Within linear response in r2SCAN, AgNb3 (space group #65) (spin-orbit: if heavy) is found to have a r2SCAN electron-phonon coupling constant λ including any spin-orbit correction of 0.49.